First-principles data

cubic perovskite SrFeO3 (Pm-3m); r²SCAN+U, harmonic, at constant volume; harmonic heat capacity at 298 K by r2SCAN+U: 104.5 J/(mol K)
Ge4 Nb3 Y2 (P2_1/c, monoclinic); a learned potential, quasi-harmonic to first order, at constant pressure, on a structure that the potential relaxed and DFT didn't; heat capacity at constant pressure at 300 K by a learned potential: 211.5 J/(mol K)
O1 Sc4 Se5 (C2/m, monoclinic), element: O; a learned potential, harmonic, at constant volume, on a structure that the potential relaxed and DFT didn't; harmonic heat capacity at 298 K by a learned potential: 228 J/(mol K)
NiAs-type PtSn, at p = 2 GPa; PET-OMAD-S (machine-learned potential); lowest optical phonon at the zone centre (negative if imaginary): 83.18 cm⁻¹; mean linear thermal expansion coefficient at 300 K: 9.672 10⁻⁶/K; thermal expansion coefficient across the c axis at 300 K: 12.52 10⁻⁶/K; thermal expansion coefficient along the c axis at 300 K: 3.980 10⁻⁶/K; mean Grüneisen parameter at 300 K: 2.044; heat capacity at constant pressure at 300 K: 49.18 J/(mol K); vs experimental value: PtSn (P63/mmc) at ambient pressure: heat capacity = 50.2 J/(mol K) (298.15 K)